compound & symmetry & system & theory & calculated energy band gap [eV] \\
\hline
Rb2MnHf2Se6 & C2/m & - & HSE06 & 2.06 \\
trigonal Al1 Ga1 P1 Sb1 & #156 & - & HSE03 & 0.00 \\
L10 MnPd & #123 & under uniaxial strain of +3% in the [001] direction & HSE06 & 0.00 \\
cubic B6 Fe1 Rh12 & #204 & - & r2SCAN & 0.00 \\